DFT results

ScRh₃Sb₂ (C2/m, no. 12) by r²SCAN -> energy above hull 122 meV/atom, cohesive energy 4.89 eV/atom, states at Fermi level 0.46 per eV per atom, unenhanced Sommerfeld coefficient 6.54 mJ/(mol K²), density 9.00 g/cm³, formation energy with spin-orbit coupling -0.641 eV/atom
HfFeAl₅ (P4/mmm, no. 123) by PBEsol+DMFT -> electronic heat capacity coefficient γ 8.008 mJ/(mol K²)
HfTiSbAs (P-6m2) by r²SCAN -> energy above hull 2 meV/atom, cohesive energy 5.00 eV/atom, states at Fermi level 0.34 per eV per atom, unenhanced Sommerfeld coefficient 3.24 mJ/(mol K²), density 8.61 g/cm³, formation energy with spin-orbit coupling -0.884 eV/atom
Mg2Rh (Pnma) by r²SCAN -> energy above hull 27 meV/atom, cohesive energy 3.36 eV/atom, states at Fermi level 0.39 per eV per atom, unenhanced Sommerfeld coefficient 2.73 mJ/(mol K²), density 5.10 g/cm³